r²SCAN+U predicts that the cesium vanadium fluoride Cs3VF6 (space group #166) has an electron density of states mass of 21 m_e, an effective density of conduction states at 300 K of 2.5e+21 per cm³, a distance to the next conduction band of its spin of 1.62 eV, a distance to the conduction bottom of the other spin of 1.22 eV, a hole density of states mass of 25 m_e and an effective density of valence states at 300 K of 3.1e+21 per cm³.

r2SCAN predicts that the barium iridium oxide Ba2IrO4 (space group #14) has an electron density of states mass of 15 m_e, an effective density of conduction states at 300 K of 1.4e+21 per cm³, a distance to the next conduction band of its spin of 0.00 eV, a hole density of states mass of 18 m_e, an effective density of valence states at 300 K of 1.9e+21 per cm³ and a distance to the next valence band of its spin of 0.00 eV.

r²SCAN+U predicts that the thallium iron fluoride TlFeF6 (space group #163) has an electron density of states mass of 0.75 m_e, an effective density of conduction states at 300 K of 1.6e+19 per cm³, a distance to the next conduction band of its spin of 0.31 eV, a hole mass of 3.6 m_e, a hole density of states mass of 6.5 m_e and an effective density of valence states at 300 K of 4.1e+20 per cm³.

r2SCAN predicts that KAlP (space group C2/m) has an electron density of states mass of 0.96 m_e, an effective density of conduction states at 300 K of 2.4e+19 per cm³, a distance to the next conduction band of 0.97 eV, a hole mass of 0.52 m_e, a hole density of states mass of 1.0 m_e and an effective density of valence states at 300 K of 2.7e+19 per cm³.

r²SCAN+rVV10 gives the cesium cerium scandium selenide Cs2CeScSe4 (space group #164) an electron density of states mass of 1.2 m_e, an effective density of conduction states at 300 K of 3.2e+19 per cm³, a distance to the next conduction band of its spin of 0.19 eV, a distance to the conduction bottom of the other spin of 0.04 eV, a hole mass of 28 m_e and a hole density of states mass of 11 m_e.

r²SCAN+rVV10 predicts that Tl3BrCl2 (space group Immm) has an electron density of states mass of 0.84 m_e, an effective density of conduction states at 300 K of 1.9e+19 per cm³, a distance to the next conduction band of 1.04 eV, a hole mass of 0.46 m_e, a hole density of states mass of 1.0 m_e and an effective density of valence states at 300 K of 2.5e+19 per cm³.

r²SCAN+rVV10 gives RaH2Cl4 (space group #70) an electron density of states mass of 0.50 m_e, an effective density of conduction states at 300 K of 8.9e+18 per cm³, a distance to the next conduction band of 0.48 eV, a hole mass of 4.4 m_e, a hole density of states mass of 5.1 m_e and an effective density of valence states at 300 K of 2.9e+20 per cm³.

r2SCAN gives the rubidium potassium sodium oxide RbKNa2O2 (space group #164) an electron density of states mass of 0.37 m_e, an effective density of conduction states at 300 K of 5.7e+18 per cm³, a distance to the next conduction band of 2.41 eV, a hole mass of 4.0 m_e, a hole density of states mass of 4.0 m_e and an effective density of valence states at 300 K of 2e+20 per cm³.

r2SCAN predicts that Fr2KPdF6 (space group I4/mmm) has an electron density of states mass of 16 m_e, an effective density of conduction states at 300 K of 1.7e+21 per cm³, a distance to the next conduction band of its spin of 0.47 eV, a hole density of states mass of 23 m_e, an effective density of valence states at 300 K of 2.8e+21 per cm³ and a distance to the next valence band of its spin of 1.07 eV.

r²SCAN+U predicts that NiTiO3 (space group P1) has an electron density of states mass of 9.8 m_e, an effective density of conduction states at 300 K of 7.7e+20 per cm³, a distance to the next conduction band of its spin of 0.07 eV, a distance to the conduction bottom of the other spin of 0.01 eV, a hole mass of 6.8 m_e and a hole density of states mass of 4.9 m_e.

r2SCAN predicts that Y5As2O10Br (space group #12) has an electron density of states mass of 1.7 m_e, an effective density of conduction states at 300 K of 5.4e+19 per cm³, a distance to the next conduction band of 0.27 eV, a hole mass of 5.4 m_e, a hole density of states mass of 12 m_e and an effective density of valence states at 300 K of 1e+21 per cm³.

r²SCAN+rVV10 gives the calcium lanthanum copper selenide Ca2LaCuSe4 (space group #63) an electron density of states mass of 0.49 m_e, an effective density of conduction states at 300 K of 8.5e+18 per cm³, a distance to the next conduction band of 0.31 eV, a hole mass of 0.90 m_e, a hole density of states mass of 1.2 m_e and an effective density of valence states at 300 K of 3.2e+19 per cm³.

r²SCAN+rVV10 gives the cesium scandium chromium telluride Cs3Sc2CrTe6 (space group #12) an electron density of states mass of 1.3 m_e, an effective density of conduction states at 300 K of 3.7e+19 per cm³, a distance to the next conduction band of its spin of 0.10 eV, a distance to the conduction bottom of the other spin of 0.29 eV, a hole mass of 0.48 m_e and a hole density of states mass of 0.61 m_e.

r²SCAN+U predicts that the iron platinum protactinium oxide FePtPaO6 (space group #163) has an electron density of states mass of 9.1 m_e, an effective density of conduction states at 300 K of 6.9e+20 per cm³, a distance to the next conduction band of its spin of 0.00 eV, a hole mass of 3.6 m_e, a hole density of states mass of 8.3 m_e and an effective density of valence states at 300 K of 6e+20 per cm³.

r²SCAN+U predicts that sodium manganese phosphate (space group #63) has an electron density of states mass of 0.48 m_e, an effective density of conduction states at 300 K of 8.3e+18 per cm³, a distance to the next conduction band of its spin of 0.85 eV, a hole mass of 6.1 m_e, a hole density of states mass of 13 m_e and an effective density of valence states at 300 K of 1.1e+21 per cm³.

r²SCAN+rVV10 gives Na6CaI8 (space group Fm-3m) an electron density of states mass of 0.29 m_e, an effective density of conduction states at 300 K of 3.9e+18 per cm³, a distance to the next conduction band of 0.31 eV, a hole mass of 1.8 m_e, a hole density of states mass of 4.7 m_e and an effective density of valence states at 300 K of 2.5e+20 per cm³.

r²SCAN+rVV10 gives the cesium potassium neptunium chloride CsKNpCl6 (space group #163) an electron density of states mass of 19 m_e, an effective density of conduction states at 300 K of 2e+21 per cm³, a distance to the next conduction band of its spin of 0.00 eV, a distance to the conduction bottom of the other spin of 0.49 eV, a hole mass of 28 m_e and a hole density of states mass of 14 m_e.

r²SCAN+U+rVV10 gives the thallium manganese palladium chloride Tl3Mn2PdCl9 (space group #164) an electron density of states mass of 2.4 m_e, an effective density of conduction states at 300 K of 9.5e+19 per cm³, a distance to the next conduction band of its spin of 0.68 eV, a hole mass of 8.0 m_e, a hole density of states mass of 13 m_e and an effective density of valence states at 300 K of 1.2e+21 per cm³.

r²SCAN+rVV10 predicts that the cesium potassium sodium bromide CsK2Na3Br6 (space group #12) has an electron density of states mass of 0.36 m_e, an effective density of conduction states at 300 K of 5.4e+18 per cm³, a distance to the next conduction band of 0.94 eV, a hole mass of 2.5 m_e, a hole density of states mass of 4.5 m_e and an effective density of valence states at 300 K of 2.4e+20 per cm³.

r2SCAN predicts that the lithium barium manganese sulfide LiBaMnS3 (space group #11) has an electron density of states mass of 4.1 m_e, an effective density of conduction states at 300 K of 2.1e+20 per cm³, a distance to the next conduction band of its spin of 0.00 eV, a hole mass of 2.2 m_e, a hole density of states mass of 3.4 m_e and an effective density of valence states at 300 K of 1.6e+20 per cm³.

r²SCAN+U+rVV10 gives the potassium vanadium bromide K3VBr6 (space group #167) an electron density of states mass of 16 m_e, an effective density of conduction states at 300 K of 1.7e+21 per cm³, a distance to the next conduction band of its spin of 1.21 eV, a hole mass of 35 m_e, a hole density of states mass of 22 m_e and an effective density of valence states at 300 K of 2.6e+21 per cm³.

r²SCAN+rVV10 predicts that the potassium iron vanadium sulfide K2FeVS4 (space group #70) has an electron density of states mass of 6.3 m_e, an effective density of conduction states at 300 K of 3.9e+20 per cm³, a distance to the next conduction band of its spin of 0.00 eV, a hole mass of 12 m_e, a hole density of states mass of 16 m_e and an effective density of valence states at 300 K of 1.6e+21 per cm³.

r²SCAN+rVV10 predicts that the potassium lead bromide K2PbBr4 (space group #65) has an electron density of states mass of 2.5 m_e, an effective density of conduction states at 300 K of 9.9e+19 per cm³, a distance to the next conduction band of 0.92 eV, a hole mass of 3.4 m_e, a hole density of states mass of 5.6 m_e and an effective density of valence states at 300 K of 3.3e+20 per cm³.

r2SCAN predicts that the barium lutetium osmium oxide Ba2LuOsO6 (space group #225) has an electron density of states mass of 1.5 m_e, an effective density of conduction states at 300 K of 4.6e+19 per cm³, a distance to the next conduction band of its spin of 0.62 eV, a hole mass of 2.3 m_e, a hole density of states mass of 3.5 m_e and an effective density of valence states at 300 K of 1.6e+20 per cm³.